Simulation summary

compound & space group & case & theory & remark & result \\
\hline
Tl$_2$PbZrS$_4$ & C2/c & n-type carriers & r2SCAN with spin–orbit coupling & The undoped crystal's own electrons and holes change the coefficient by 10 μV/K or more up to 10¹⁸ per cm³ at 900 K, and the second set's often at heavier doping and lower temperature too. Those values hang on the gap, and on giving electrons and holes the same relaxation time. r2SCAN usually makes a gap too narrow. HSE06 gives these bands a gap of 1.19 eV & Seebeck coefficient at 900 K (doping 1e+18 per cm³) -511 μV/K; Seebeck coefficient at 900 K (doping 1e+19 per cm³) -331 μV/K; Seebeck coefficient at 900 K (doping 1e+20 per cm³) -160 μV/K; Seebeck coefficient at 900 K (doping 1e+21 per cm³) -56 μV/K \\
Mg3SeS2 & Immm & electrons & r2SCAN with spin–orbit coupling & - & Seebeck coefficient at 900 K (doping 1e+18 per cm³) -597 μV/K; Seebeck coefficient at 900 K (doping 1e+19 per cm³) -399 μV/K; Seebeck coefficient at 900 K (doping 1e+20 per cm³) -210 μV/K; Seebeck coefficient at 900 K (doping 1e+21 per cm³) -68 μV/K \\
AgBiZnO$_4$ & Imma & positive charge carriers (holes) & HSE06 with spin–orbit coupling & - & Seebeck coefficient at 900 K (doping 1e+18 per cm³) -188 μV/K; Seebeck coefficient at 900 K (doping 1e+19 per cm³) -187 μV/K; Seebeck coefficient at 900 K (doping 1e+20 per cm³) 5 μV/K; Seebeck coefficient at 900 K (doping 1e+21 per cm³) 254 μV/K \\
SrYCuSe$_3$ & Cmcm & n-type carriers & r2SCAN with spin–orbit coupling & - & Seebeck coefficient at 900 K (doping 1e+18 per cm³) -593 μV/K; Seebeck coefficient at 900 K (doping 1e+19 per cm³) -396 μV/K; Seebeck coefficient at 900 K (doping 1e+20 per cm³) -207 μV/K; Seebeck coefficient at 900 K (doping 1e+21 per cm³) -69 μV/K \\
PrBi$_2$O$_4$Cl & P4/mmm & n-type carriers & r2SCAN with spin–orbit coupling & - & Seebeck coefficient at 900 K (doping 1e+18 per cm³) -505 μV/K; Seebeck coefficient at 900 K (doping 1e+19 per cm³) -310 μV/K; Seebeck coefficient at 900 K (doping 1e+20 per cm³) -135 μV/K \\
Zr$_3$N$_4$ (zirconium(IV) nitride) & Pnma & positive charge carriers (holes) & HSE06 with spin–orbit coupling & - & Seebeck coefficient at 900 K (doping 1e+18 per cm³) 641 μV/K; Seebeck coefficient at 900 K (doping 1e+19 per cm³) 444 μV/K; Seebeck coefficient at 900 K (doping 1e+20 per cm³) 254 μV/K; Seebeck coefficient at 900 K (doping 1e+21 per cm³) 106 μV/K \\
Ba$_2$CaGa$_2$P$_4$ & C2/m & n-type carriers & HSE06 with spin–orbit coupling & - & Seebeck coefficient at 900 K (doping 1e+18 per cm³) -422 μV/K; Seebeck coefficient at 900 K (doping 1e+19 per cm³) -397 μV/K; Seebeck coefficient at 900 K (doping 1e+20 per cm³) -214 μV/K; Seebeck coefficient at 900 K (doping 1e+21 per cm³) -41 μV/K \\
C$_3$H$_4$LiN$_7$O & P$\bar{1}$ & positive charge carriers (holes) & r2SCAN with spin–orbit coupling & - & Seebeck coefficient at 900 K (doping 1e+18 per cm³) 782 μV/K; Seebeck coefficient at 900 K (doping 1e+19 per cm³) 584 μV/K; Seebeck coefficient at 900 K (doping 1e+20 per cm³) 385 μV/K; Seebeck coefficient at 900 K (doping 1e+21 per cm³) 180 μV/K \\
Ag2ZnSnS4 & I-42m & electrons & r2SCAN with spin–orbit coupling & The undoped crystal's own electrons and holes change the coefficient by 10 μV/K or more up to 10¹⁸ per cm³ at 900 K, and the second set's often at heavier doping and lower temperature too. Those values hang on the gap, and on giving electrons and holes the same relaxation time. r2SCAN usually makes a gap too narrow. HSE06 gives these bands a gap of 1.34 eV & Seebeck coefficient at 900 K (doping 1e+18 per cm³) -317 μV/K; Seebeck coefficient at 900 K (doping 1e+19 per cm³) -224 μV/K; Seebeck coefficient at 900 K (doping 1e+20 per cm³) -93 μV/K \\
Hf2Pt2AlSb & I-42d & electrons & r2SCAN with spin–orbit coupling & The undoped crystal's own electrons and holes change the coefficient by 10 μV/K or more up to 10¹⁸ per cm³ at 900 K, and the second set's often at heavier doping and lower temperature too. Those values hang on the gap, and on giving electrons and holes the same relaxation time. HSE06 gives these bands a gap of 1.24 eV & Seebeck coefficient at 900 K (doping 1e+18 per cm³) -576 μV/K; Seebeck coefficient at 900 K (doping 1e+19 per cm³) -511 μV/K; Seebeck coefficient at 900 K (doping 1e+20 per cm³) -319 μV/K; Seebeck coefficient at 900 K (doping 1e+21 per cm³) -147 μV/K \\
MgSnSb2 & I-42d & electrons & r2SCAN with spin–orbit coupling & The undoped crystal's own electrons and holes change the coefficient by 10 μV/K or more up to 10¹⁸ per cm³ at 900 K, and the second set's often at heavier doping and lower temperature too. Those values hang on the gap, and on giving electrons and holes the same relaxation time. r2SCAN usually makes a gap too narrow. HSE06 gives these bands a gap of 0.85 eV & Seebeck coefficient at 900 K (doping 1e+18 per cm³) -361 μV/K; Seebeck coefficient at 900 K (doping 1e+19 per cm³) -427 μV/K; Seebeck coefficient at 900 K (doping 1e+20 per cm³) -257 μV/K; Seebeck coefficient at 900 K (doping 1e+21 per cm³) -111 μV/K \\
CaB2O(OH)6·2H2O & P-1 & holes & r2SCAN with spin–orbit coupling & The holes are so heavy that they may hop rather than move in bands, which the calculation assumes & Seebeck coefficient at 900 K (doping 1e+18 per cm³) 829 μV/K; Seebeck coefficient at 900 K (doping 1e+19 per cm³) 630 μV/K; Seebeck coefficient at 900 K (doping 1e+20 per cm³) 432 μV/K; Seebeck coefficient at 900 K (doping 1e+21 per cm³) 235 μV/K \\
Ba$_2$ZrTiO$_6$ & Fm$\bar{3}$m & positive charge carriers (holes) & r2SCAN with spin–orbit coupling & - & Seebeck coefficient at 900 K (doping 1e+18 per cm³) 854 μV/K; Seebeck coefficient at 900 K (doping 1e+19 per cm³) 656 μV/K; Seebeck coefficient at 900 K (doping 1e+20 per cm³) 457 μV/K; Seebeck coefficient at 900 K (doping 1e+21 per cm³) 259 μV/K \\
BaAlF5 & P212121 & holes & r2SCAN with spin–orbit coupling & The holes are so heavy that they may hop rather than move in bands, which the calculation assumes & Seebeck coefficient at 900 K (doping 1e+18 per cm³) 898 μV/K; Seebeck coefficient at 900 K (doping 1e+19 per cm³) 700 μV/K; Seebeck coefficient at 900 K (doping 1e+20 per cm³) 502 μV/K; Seebeck coefficient at 900 K (doping 1e+21 per cm³) 304 μV/K \\
ScAlO$_3$ (scandium aluminate) & P2$_1$/m & positive charge carriers (holes) & r2SCAN with spin–orbit coupling & - & Seebeck coefficient at 900 K (doping 1e+18 per cm³) 874 μV/K; Seebeck coefficient at 900 K (doping 1e+19 per cm³) 676 μV/K; Seebeck coefficient at 900 K (doping 1e+20 per cm³) 477 μV/K; Seebeck coefficient at 900 K (doping 1e+21 per cm³) 280 μV/K \\
CdZn4Se4S & Imm2 & holes & HSE06 with spin–orbit coupling & - & Seebeck coefficient at 900 K (doping 1e+18 per cm³) 673 μV/K; Seebeck coefficient at 900 K (doping 1e+19 per cm³) 475 μV/K; Seebeck coefficient at 900 K (doping 1e+20 per cm³) 283 μV/K; Seebeck coefficient at 900 K (doping 1e+21 per cm³) 127 μV/K \\
Ga$_7$Se$_{10}$ & R32 & positive charge carriers (holes) & HSE & The holes are so heavy that they may hop rather than move in bands, which the calculation assumes & Seebeck coefficient at 900 K (doping 1e+18 per cm³) 752 μV/K; Seebeck coefficient at 900 K (doping 1e+19 per cm³) 554 μV/K; Seebeck coefficient at 900 K (doping 1e+20 per cm³) 355 μV/K; Seebeck coefficient at 900 K (doping 1e+21 per cm³) 163 μV/K \\
CoPdP & P4/nmm & electrons & r2SCAN with spin–orbit coupling & The undoped crystal's own electrons and holes change the coefficient by 10 μV/K or more up to 10²¹ per cm³ at 300 K, up to 10²¹ at 600 K and up to 10²¹ at 900 K, and the second set's often at heavier doping and lower temperature too. Those values hang on the overlap, and on giving electrons and holes the same relaxation time. r2SCAN can close a real gap. HSE06 gives these bands no gap & Seebeck coefficient at 900 K (doping 1e+18 per cm³) -32 μV/K; Seebeck coefficient at 900 K (doping 1e+19 per cm³) -32 μV/K; Seebeck coefficient at 900 K (doping 1e+20 per cm³) -34 μV/K; Seebeck coefficient at 900 K (doping 1e+21 per cm³) -46 μV/K \\
BaPt$_4$As$_6$ & C2/c & positive charge carriers (holes) & r2SCAN with spin–orbit coupling & The undoped crystal's own electrons and holes change the coefficient by 10 μV/K or more up to 10¹⁸ per cm³ at 600 K and up to 10¹⁹ at 900 K, and the second set's often at heavier doping and lower temperature too. Those values, of which some even have their sign reversed, hang on the gap, and on giving electrons and holes the same relaxation time. r2SCAN usually makes a gap too narrow. HSE06 gives these bands a gap of 0.64 eV & Seebeck coefficient at 900 K (doping 1e+18 per cm³) -47 μV/K; Seebeck coefficient at 900 K (doping 1e+19 per cm³) 187 μV/K; Seebeck coefficient at 900 K (doping 1e+20 per cm³) 272 μV/K; Seebeck coefficient at 900 K (doping 1e+21 per cm³) 107 μV/K \\
BaIn & Cmcm & positive charge carriers (holes) & HSE06 with spin–orbit coupling & - & Seebeck coefficient at 900 K (doping 1e+18 per cm³) -10 μV/K; Seebeck coefficient at 900 K (doping 1e+19 per cm³) -9 μV/K; Seebeck coefficient at 900 K (doping 1e+20 per cm³) -8 μV/K; Seebeck coefficient at 900 K (doping 1e+21 per cm³) 1 μV/K \\
AgTiVO5 & C2/c & holes & r2SCAN with spin–orbit coupling & The undoped crystal's own electrons and holes change the coefficient by 10 μV/K or more up to 10¹⁸ per cm³ at 900 K, and the second set's often at heavier doping and lower temperature too. Those values hang on the gap, and on giving electrons and holes the same relaxation time. r2SCAN usually makes a gap too narrow. HSE06 gives these bands a gap of 2.74 eV; The holes are so heavy that they may hop rather than move in bands, which the calculation assumes & Seebeck coefficient at 900 K (doping 1e+18 per cm³) 795 μV/K; Seebeck coefficient at 900 K (doping 1e+19 per cm³) 624 μV/K; Seebeck coefficient at 900 K (doping 1e+20 per cm³) 426 μV/K; Seebeck coefficient at 900 K (doping 1e+21 per cm³) 224 μV/K \\
Sb$_3$AsTe$_6$ & P2$_1$/m & n-type carriers & r2SCAN with spin–orbit coupling & The undoped crystal's own electrons and holes change the coefficient by 10 μV/K or more up to 10¹⁸ per cm³ at 300 K, up to 10¹⁹ at 600 K and up to 10²⁰ at 900 K, and the second set's often at heavier doping and lower temperature too. Those values hang on the gap, and on giving electrons and holes the same relaxation time. r2SCAN usually makes a gap too narrow. HSE06 gives these bands a gap of 0.28 eV & Seebeck coefficient at 900 K (doping 1e+18 per cm³) -91 μV/K; Seebeck coefficient at 900 K (doping 1e+19 per cm³) -100 μV/K; Seebeck coefficient at 900 K (doping 1e+20 per cm³) -134 μV/K; Seebeck coefficient at 900 K (doping 1e+21 per cm³) -61 μV/K \\
Ca$_2$Sc$_2$Si$_2$O & I4/mmm & positive charge carriers (holes) & r2SCAN with spin–orbit coupling & The undoped crystal's own electrons and holes change the coefficient by 10 μV/K or more up to 10²⁰ per cm³ at 300 K, up to 10²⁰ at 600 K and up to 10²¹ at 900 K, and the second set's often at heavier doping and lower temperature too. Those values, of which some even have their sign reversed, hang on the overlap, and on giving electrons and holes the same relaxation time. r2SCAN can close a real gap & Seebeck coefficient at 900 K (doping 1e+18 per cm³) -5 μV/K; Seebeck coefficient at 900 K (doping 1e+19 per cm³) -4 μV/K; Seebeck coefficient at 900 K (doping 1e+20 per cm³) 3 μV/K; Seebeck coefficient at 900 K (doping 1e+21 per cm³) 45 μV/K \\
Cu$_2$CdGeTe$_2$Se$_2$ & C2 & n-type carriers & HSE06 with spin–orbit coupling & - & Seebeck coefficient at 900 K (doping 1e+18 per cm³) -425 μV/K; Seebeck coefficient at 900 K (doping 1e+19 per cm³) -292 μV/K; Seebeck coefficient at 900 K (doping 1e+20 per cm³) -154 μV/K \\